First-principles data

PtBa (space group Fm-3m, #225) / HSE06 / unit cell volume 264.6 Å³ / number of formula units Z 4 / volume per atom 33.07 Å³
HgKSb (space group P63/mmc, #194) / LDA / unit cell volume 192.2 Å³ / number of atoms in the cell 6
AlSnY2C (space group P4/mmm, #123) / PET-OMat-S (machine-learned potential) / unit cell volume (5 atoms) 101.8 Å³
Al4Pt5PdCa2 (space group Cmmm, #65) / PET-OMat-S (machine-learned potential) / unit cell volume 432.2 Å³ / number of atoms in the cell 24 / volume per atom 18.01 Å³
ReKCsBr6 (space group F-43m, #216) / r²SCAN (remark: not the ground state) / unit cell volume (Z = 4) 1211 Å³
GaRuAl (space group Cmcm, #63) / HSE06 / unit cell volume (12 atoms) 164.9 Å³
MgSeO4 (space group I-4) / PBEsol / unit cell volume 225.1 Å³ / number of atoms in the cell 12
La3Si2O (space group C2/c, #15) / r²SCAN+rVV10 / unit cell volume (24 atoms) 597.4 Å³
GaHg2CsTe4 (space group I222, #23) / r²SCAN / unit cell volume (16 atoms) 641.3 Å³
NaLuW2O8 (space group I-4m2) / r²SCAN / unit cell volume (24 atoms) 339.6 Å³ / volume per atom 14.15 Å³
MnAgTlCl5 (space group P-1, #2) / r²SCAN+U+rVV10 / unit cell volume (Z = 2) 392.0 Å³
Sc2SnS5 (space group C2/m) / r²SCAN / unit cell volume (Z = 2) 368.5 Å³
W3FeB4 (space group Pc, #7) / MACE-MPA-0 (machine-learned potential) / unit cell volume (16 atoms) 160.6 Å³ / volume per atom 10.04 Å³
NaBa4Ge2ON5 (space group P-1) / r²SCAN / unit cell volume (26 atoms) 489.8 Å³
Si7C3Ge4 (space group Imm2, #44) / PET-OMAD-S (machine-learned potential) / unit cell volume 441.6 Å³ / number of formula units Z 2
thorium(IV) sulfide (space group Fm-3m, #225) / SevenNet-l3i5 (machine-learned potential) / unit cell volume 302.4 Å³ / number of formula units Z 4
SnAuZr (space group P63/mmc, #194) / r²SCAN / unit cell volume (Z = 2) 123.2 Å³
Ge9Sn (space group Imm2, #44) / PBE / unit cell volume 504.9 Å³ / number of formula units Z 2
Sr2Au6Ga (space group Fm-3m) / r²SCAN / unit cell volume 805.0 Å³ / number of atoms in the cell 36 / volume per atom 22.36 Å³
In2BiO5 (space group C2/c, #15) / r²SCAN / unit cell volume (32 atoms) 452.2 Å³ / volume per atom 14.13 Å³
Y5LaN6 (space group C2/m, #12) / r²SCAN+rVV10 / unit cell volume (Z = 2) 365.3 Å³ / volume per atom 15.22 Å³
InNb3 (space group P4/mmm, #123) / r²SCAN / unit cell volume 75.42 Å³ / number of atoms in the cell 4
Al3Zn (space group P-6m2, #187) / PET-OMAD-S (machine-learned potential) / unit cell volume 63.50 Å³ / number of formula units Z 1
rhodium germanide (space group Pnma, #62) / PBEsol / unit cell volume 119.3 Å³ / number of formula units Z 4 / volume per atom 14.91 Å³